CeLa₂N₁₂W₃Zr₂ (I4₁/acd) by a learned potential, quasi-harmonic to first order, at constant pressure, without any electrons' part, on a structure that the potential relaxed and DFT didn't → heat capacity at constant pressure at 300 K by a learned potential 378 J/(mol K)
AlCu₃Ni(112̄0) slab (R3m), t_film = 5.2 Å by PBEsol+DMFT → electronic specific-heat coefficient γ 12.445 mJ/(mol K²)